DFT results

| formula | space group | case | method | result | experiment |
|---|---|---|---|---|---|
| PaTiU | No. 187 | - | r2SCAN | density 14.34 g/cm³; energy above competing phases 31 meV/atom; cohesive energy 5.53 eV/atom; states at Fermi level 0.67 per eV per atom | - |
| BeS2Zn | No. 160 | - | r²SCAN+rVV10 | density 3.41 g/cm³; cohesive energy 3.98 eV/atom | - |
| LiNi3Sr2 | No. 194 | ISPIN = 1 | r2SCAN | density 3.81 g/cm³; cohesive energy 3.18 eV/atom; states at Fermi level 0.915 per eV per atom | - |
| BaPrNi2 | Pmmn | no spin | r2SCAN | density 5.92 g/cm³; states at Fermi level 0.826 per eV per atom | - |
| Bi4Ga2Se9 | No. 12 | - | r²SCAN+rVV10 | density 6.50 g/cm³; energy above competing phases 38 meV/atom; cohesive energy 3.19 eV/atom | - |
| MoO4Sb | No. 109 | - | r²SCAN+U | density 6.48 g/cm³; energy above competing phases 2 meV/atom | - |
| Ag3PO4 | R3c | - | r2SCAN | density 6.35 g/cm³; cohesive energy 4.14 eV/atom | Ag3PO4 (P-43n): density 6.37 g/cm³ |
| C2H6OSe | No. 2 | - | r²SCAN+D4 | density 2.15 g/cm³; energy above competing phases 244 meV/atom | - |
| I3Sb | No. 148 | - | PBE | density 4.23 g/cm³; energy above competing phases -137 meV/atom; cohesive energy 2.02 eV/atom | density 4.85 g/cm³ (299 K), cohesive energy 1.73 eV per atom (heats of formation) |
| F2Li3 | No. 164 | - | PBE | density 1.83 g/cm³; energy above competing phases 66 meV/atom; cohesive energy 3.72 eV/atom; states at Fermi level 0.08 per eV per atom | - |
| IrNiO6Sr2 | No. 225 | - | PBE | density 7.00 g/cm³; energy above competing phases 32 meV/atom; cohesive energy 5.02 eV/atom | - |
| Zr3N4 | C2/m | - | PBE | density 5.71 g/cm³; cohesive energy 7.21 eV/atom | Zr3N4 (phase not stated): density 5.9 g/cm³ |
| Mg6Ni3Cu | R32 | - | r2SCAN | density 4.11 g/cm³; energy above competing phases 92 meV/atom; cohesive energy 2.85 eV/atom; states at Fermi level 0.55 per eV per atom | - |
| CO4Th3 | No. 166 | - | r2SCAN | density 10.06 g/cm³; energy above competing phases 33 meV/atom; cohesive energy 7.82 eV/atom | - |
| CsGe2I6K | No. 225 | ISPIN = 1 | r2SCAN | density 4.32 g/cm³; cohesive energy 2.54 eV/atom | - |
| C3N6Sc2 | No. 155 | - | r2SCAN | density 2.33 g/cm³; energy above competing phases 57 meV/atom; cohesive energy 6.23 eV/atom | - |